Simulation summary

DFT (r2SCAN) run on Al4N3P (Cm) finished: Al-site bond length averaged over the 4 nearest neighbours = 2.021 Å